Q: What does DFT (r2SCAN) give for β-Sn2P2O7 (P-1)?
A: The calculated electronic band gap is 3.4 eV.

Task: estimate the r2SCAN+U result for K4PaPu3O12 (Im-3m).
Answer: K 3p electron count per atom (filled states) 5.9, potassium 3p band centre (filled states only, valence band top at zero) -12.19 eV, Pa 6d electron count per atom (filled states) 1.6, protactinium 6d band centre (filled states only, valence band top at zero) -3.25 eV, Pa 5f electron count per atom (filled states) 1.5 and protactinium 5f band centre (filled states only, valence band top at zero) -2.13 eV

Q: What does DFT (r2SCAN) give for Sn3Pt2PdLa3 (P-62m)?
A: The unscreened Drude ħω_p is 2.38 eV, the smallest principal Drude plasma energy ħω_p is 1.98 eV, the first (lowest) plasmon energy is 13.36 eV, the plasmonic quality factor −ε_1/ε_2 at 633 nm is 0.12, the total solar absorptance of an opaque surface is 46 % and the visible light transmittance of a 10 nm film is 26 %.

Q: What does DFT (r2SCAN) give for Ag2ScO4 (C2/c)?
A: The net magnetization is 0.0 Bohr magnetons per atom.

Q: What does DFT (r2SCAN) give for In4BiAgS8 (R3m)?
A: The pressure coefficient of the highest-frequency mode is 7.7 cm-1/GPa, the mode Grüneisen parameter γ of the highest optical phonon is 1.52, the lowest Grüneisen parameter among modes from 50 cm-1 upward is 0.3 and the B is 67 GPa.

Task: estimate the hybrid DFT (HSE06) result for BiGaPt5 (P4/mmm).
Answer: calculated band-gap energy (incl. SOC) 0.00 eV

Q: What does DFT-PBEsol give for MoScMg2O6 (C2/m)?
A: The calculated electronic band gap is 0.0 eV.

Task: estimate the r2SCAN with HSE06 band edges result for an O interstitial in Zr3O3N2 (Cmcm).
Answer: (2-/0) charge transition level above the VBM 1.75 eV and (2-/0) charge transition level below the CBM 2.33 eV

Q: What does DFT (r2SCAN) give for Cd2SiAs4 (Pnma)?
A: The V_zz at the Cd nucleus is 10.7 ×10²¹ V/m², the Cd quadrupolar asymmetry parameter η_Q is 0.19, the V_zz at the Si nucleus is -0.60 ×10²¹ V/m² and the Si quadrupolar asymmetry parameter η_Q is 0.43.

Q: What does DFT (r2SCAN) give for TiP2S6 (Fdd2)?
A: The low-frequency dielectric constant is 9.

Task: estimate the DFT (r2SCAN) result for NpAg3S4 (P2/c).
Answer: volume per atom 20 Å³ per atom

Task: estimate the GLLB-SC result for a SiGe(010) slab (Cm) (5.9 Å thick hydrogen-passivated film).
Answer: calculated lowest direct bandgap 2.167 eV

Q: What does r2SCAN+rVV10 give for SiAsTe3 (R-3)?
A: The E above hull is 2 meV per atom, the atomization energy per atom is 3.13 eV atom⁻¹, the density is 5.43 g/cm³ and the formation energy E_f calculated with spin–orbit coupling (SOC) is -0.048 eV atom⁻¹.

Q: What does hybrid DFT (HSE06) give for InNd4SbS9 (P4_32_12)?
A: The enthalpy of formation is -1.7 eV atom⁻¹.

Q: What does hybrid DFT (HSE06) give for TiHf2SiC4 (P3m1)?
A: The calculated lowest direct bandgap is 1.878 eV.

Task: estimate the DFT (r2SCAN) result for Mg5ZnGa (P4/mmm).
Answer: ε_2 at 3 eV excluding the intraband (Drude) term 7.1 and ε_2 at 5 eV excluding the intraband (Drude) term 1.2

Task: estimate the r2SCAN with spin–orbit coupling result for VNa2Br2Cl2 (Cmmm).
Answer: m_L(V) with the spin axis along [1 −0.01 0] -0.015 μ_B

Q: What does DFT (r2SCAN) give for ZnCoTi6 (I4/mmm)?
A: The volume per atom is 16 Å³ per atom.

Q: What does r2SCAN+rVV10 give for Ga4Te3 (Pnnm)?
A: The E above hull is 85 meV per atom, the atomization energy per atom is 3.08 eV atom⁻¹, the density is 5.95 g/cm³ and the formation energy E_f calculated with spin–orbit coupling (SOC) is -0.266 eV atom⁻¹.

Q: What does r2SCAN+rVV10 give for C20H16N4O16Yb2 (P-1)?
A: The electron density-of-states effective mass is 23 m₀, the effective density of states in the conduction band at room temperature is 2.7e+21 cm^-3, the ΔE to next CB (same spin) is 2.97 eV, the effective mass of holes is 6.0 m₀, the in-plane hole effective mass m*_h,∥ is 4.0 m₀ and the m_dh* is 6.1 m₀.

Q: What does DFT (r2SCAN) give for AlHf4C2Sb (P-6m2)?
A: The G is 90.2 GPa, the E is 225 GPa, the Poisson ratio is 0.24, the density is 10.9 g/cm³, the hydrostatic bulk modulus is 146 GPa and the elastic anisotropy index Aᵁ is 0.13.

Task: estimate the DFT (r2SCAN) result for Pt2PdB (Pnma).
Answer: calculated band-gap energy (incl. SOC) 0.00 eV

Q: What does DFT (r2SCAN) give for CoHfB4 (Pbam)?
A: The mean imaginary part of the interband dielectric function from 800 to 2500 nm is 37.

Q: What does DFT (r2SCAN) give for Mg2PH (R-3m)?
A: The E above hull is 66 meV per atom, the atomization energy per atom is 2.83 eV atom⁻¹ and the density is 1.64 g/cm³.